Calculated properties

r²SCAN run on PtNi₂ (space group P4/mmm) finished: volume of the unit cell (12 atoms) = 147.6 Å³
LDA run on 3R-MoS2 (space group R3m) finished: unit cell volume (hexagonal axes, 9 atoms) = 151.5 Å³, volume per atom = 16.83 Å³
PBE+D3(BJ) run on demicheleite-(I) (BiSI) finished: cell volume V = 358.3 Å³, number of atoms in the cell = 12, volume per atom = 29.86 Å³
r²SCAN run on ZnRu₂Sc₄ (space group R-3m) finished: volume of the unit cell (hexagonal axes) = 393.8 Å³, number of formula units Z = 3, volume per atom = 18.75 Å³
PET-MAD-S 1.6 (machine-learned potential) run on ZrCuAl2 (space group P4/mmm) finished: cell volume V = 64.19 Å³, number of formula units Z = 1
MACE-MPA-0 (machine-learned potential) run on Pb3Hf2TiO9 (space group P4/mmm) finished: conventional cell volume (15 atoms) = 207.2 Å³
r²SCAN run on Ga₈V₃Zr₃ (space group Immm) finished: volume of the unit cell (28 atoms) = 463.1 Å³
r2SCAN+rVV10 run on NiAs-type PtSn (space group P63/mmc) finished: cell volume = 80.20 Å³, number of atoms in the cell = 4
r²SCAN run on VSr₂N₃ (space group C2/c) finished: unit cell volume (Z = 8) = 770.4 Å³
r2SCAN+rVV10 run on NbZr₃O (space group Pm-3m) finished: unit cell volume = 89.65 Å³, number of formula units Z = 1
r²SCAN run on AlK₂F₅ (space group P4/mmm) finished: volume of the unit cell (8 atoms) = 128.2 Å³
r²SCAN run on cubic CdS (space group F-43m) finished: unit-cell volume (8 atoms) = 203.7 Å³
MACE-MPA-0 (machine-learned potential) run on Zr₂SrSnO₆ (space group Amm2) finished: volume of the unit cell (20 atoms) = 300.8 Å³
r²SCAN run on Ca3CdO4 (space group C2/m) finished: unit cell volume (16 atoms) = 216.6 Å³
GGA-PBEsol run on NiCoFe₂ (space group P4/mmm) finished: cell volume = 131.9 Å³, number of formula units Z = 3, volume per atom = 10.99 Å³
GAM run on Mg6ZrSn (space group Amm2) finished: unit cell volume = 352.3 Å³, number of formula units Z = 2
SCC-DFTB (tight binding) run on Ag (space group R-3m) finished: unit cell volume (hexagonal axes, 9 atoms) = 173.3 Å³, volume per atom = 19.26 Å³
r2SCAN+U run on trirutile-type Li2MoF6 (space group P42/mnm) finished: cell volume = 198.9 Å³, number of formula units Z = 2
LDA run on Nb₂Tl₄S₁₁ (space group P-1) finished: cell volume = 792.9 Å³, number of atoms in the cell = 34
r2SCAN+rVV10 run on SnRhHf (space group Pnma) finished: volume of the unit cell = 226.9 Å³, number of formula units Z = 4
LDA run on Sc₃Cd₃Sb₃SeS₂ (space group Cm) finished: unit cell volume (24 atoms) = 699.1 Å³
HSE run on Cd₃SbBr₂Cl (space group Pm) finished: unit cell volume = 271.7 Å³, number of atoms in the cell = 7
r²SCAN run on RbKNb2O6 (space group R3m) finished: cell volume (hexagonal axes) = 400.6 Å³, number of formula units Z = 3, volume per atom = 13.35 Å³
r2SCAN+rVV10 run on GaInCa₂Te₅ (space group Cmc2₁) finished: unit cell volume = 1107 Å³, number of formula units Z = 4